tetragonal BaRu2Ge2 (I4/mmm, #139), spin-orbit: if heavy | r2SCAN with the coupling to phonons | linear specific heat coefficient γel (r2SCAN, incl. any SOC correction) 5.23 mJ/(mol K²)
tetragonal Zr2TaSi2 (P4/mbm, #127) | Eliashberg theory (on r2SCAN's linear response, with PBEsol's spin-orbit correction) | linear specific heat coefficient γel (r2SCAN, incl. any SOC correction) 4.78 mJ/(mol K²) | anisotropic Migdal–Eliashberg critical temperature Tc (r²SCAN, SOC-corrected where applicable) 0.0 K | λep 0.18 | Tc (isotropic Migdal–Eliashberg) 0.0 K | electron–phonon coupling constant times mean square phonon energy (r2SCAN, including any spin–orbit correction) 123 meV² | α²F-weighted log-average phonon energy from r2SCAN, including any correction for SOC 22.1 meV
orthorhombic Sr3Ir (Cmcm, #63) | Eliashberg theory (on r2SCAN's linear response, with PBEsol's spin-orbit correction) | linear specific heat coefficient γel (r2SCAN, incl. any SOC correction) 7.03 mJ/(mol K²) | anisotropic Migdal–Eliashberg critical temperature Tc (r²SCAN, SOC-corrected where applicable) 0.0 K | λep 0.18 | Tc (isotropic Migdal–Eliashberg) 0.0 K | electron–phonon coupling constant times mean square phonon energy (r2SCAN, including any spin–orbit correction) 16 meV² | α²F-weighted log-average phonon energy from r2SCAN, including any correction for SOC 7.2 meV
monoclinic Pd3Te4 (C2/m, #12) | Eliashberg theory (on r2SCAN's linear response, with PBEsol's spin-orbit correction) | linear specific heat coefficient γel (r2SCAN, incl. any SOC correction) 10.62 mJ/(mol K²) | anisotropic Migdal–Eliashberg critical temperature Tc (r²SCAN, SOC-corrected where applicable) 0.6 K | λep 0.48 | Tc (isotropic Migdal–Eliashberg) 0.6 K | clean-limit London penetration depth (r2SCAN, with any spin-orbit correction) 64 nm | r2SCAN superconducting coherence length in the clean limit, including any spin-orbit correction 835 nm [expt.: Pd1.5Te2 (alloy): superconducting temperature = 2.21 K]
trigonal GeSiTe3 (P-31m, #162) | Eliashberg theory (on r2SCAN's linear response, with PBEsol's spin-orbit correction) | linear specific heat coefficient γel (r2SCAN, incl. any SOC correction) 12.30 mJ/(mol K²) | anisotropic Migdal–Eliashberg critical temperature Tc (r²SCAN, SOC-corrected where applicable) 2.2 K | λep 0.64 | Tc (isotropic Migdal–Eliashberg) 2.0 K | clean-limit London penetration depth (r2SCAN, with any spin-orbit correction) 109 nm | r2SCAN superconducting coherence length in the clean limit, including any spin-orbit correction 131 nm
Ta2Nb2C3 (C2/m) | Eliashberg theory (on r2SCAN's linear response, with PBEsol's spin-orbit correction) | linear specific heat coefficient γel (r2SCAN, incl. any SOC correction) 8.37 mJ/(mol K²) | anisotropic Migdal–Eliashberg critical temperature Tc (r²SCAN, SOC-corrected where applicable) 0.9 K | λep 0.43 | Tc (isotropic Migdal–Eliashberg) 0.8 K | clean-limit London penetration depth (r2SCAN, with any spin-orbit correction) 56 nm | r2SCAN superconducting coherence length in the clean limit, including any spin-orbit correction 625 nm
rhombohedral NbMo2C2 (R-3m, #166), spin-orbit: if heavy | r2SCAN with the coupling to phonons | linear specific heat coefficient γel (r2SCAN, incl. any SOC correction) 10.19 mJ/(mol K²)
tetragonal LaFeSi3 (I4mm, #107) | r2SCAN with the coupling to phonons | linear specific heat coefficient γel (r2SCAN, incl. any SOC correction) 7.01 mJ/(mol K²)